First-principles data

C4H4S2 (space group P2_1) / HLE17 (remark: doubtful) / effective mass of electrons: 7.68 mₑ
Sc2C3N6 (space group R-3c), at 2.5 GPa / r2SCAN / effective mass of electrons: 1.64 mₑ
C15H9Br3N2O4S (space group P-1) / r2SCAN+rVV10 / effective mass of electrons: 9.10 mₑ
Fe2As3P (space group Pm) / r2SCAN / effective mass of electrons: 1.30 mₑ
Rb3KAu2Bi2 (space group Pm) / r2SCAN+rVV10 / effective mass of electrons: 0.37 mₑ
CsRbK2Sb2O5 (space group Cm) / r2SCAN / effective mass of electrons: 1.80 mₑ
Ac3TaO7 (space group Cmcm) / r2SCAN / effective mass of electrons: 2.20 mₑ
Sr4ScMoO8 (space group P2/m) / r2SCAN+U / effective mass of electrons: 0.93 mₑ
Mg4Hg2Te5S (space group P1) / r2SCAN / effective mass of electrons: 0.18 mₑ
PNbO4 (space group Cmcm) / PBEsol / effective mass of electrons: 0.68 mₑ
KIn2F7 (space group Immm) / r2SCAN / effective mass of electrons: 0.51 mₑ
NaCl, +2.25% (110) biaxial strain / LDA / effective mass of electrons: 0.37 mₑ
BiAsSe3 (space group R3m) / r2SCAN+rVV10 / effective mass of electrons: 0.21 mₑ
Ca4NdO(BO3)3 (space group Cm) / r2SCAN / effective mass of electrons: 1.00 mₑ
K2CdSnCl6 (space group R3), lattice fixed to that of K2CdSnBr6 / HSE06 (remark: doubtful) / effective mass of electrons: 0.67 mₑ
C10H9N3OS (space group P-1) / r2SCAN+rVV10 / effective mass of electrons: 13.00 mₑ
CaMg2H6 (space group P4/mmm) / EV93 / effective mass of electrons: 0.58 mₑ
C6H14N8O4 (space group P21/c) / r2SCAN+rVV10 / effective mass of electrons: 3.80 mₑ
Li10Zn4O9 (space group P4_2/nmc), +1.5% equibiaxial strain in (001), other strain components zero / PBEsol / effective mass of electrons: 0.49 mₑ
Au4Sc4TeSe7 (space group Pm) / r2SCAN / effective mass of electrons: 0.80 mₑ
OF2 (space group Pnma), at 4 GPa / rev-vdW-DF2 / effective mass of electrons: 1.73 mₑ
AlGaSSe2 (space group Imm2), 1 + 1 superlattice / PBEsol (remark: doubtful) / effective mass of electrons: 0.42 mₑ
Cu3Mo4O12 (space group R-3) / r2SCAN+U / effective mass of electrons: 0.55 mₑ
FrPd2S3 (space group R-3m) / r2SCAN+rVV10 / effective mass of electrons: 0.53 mₑ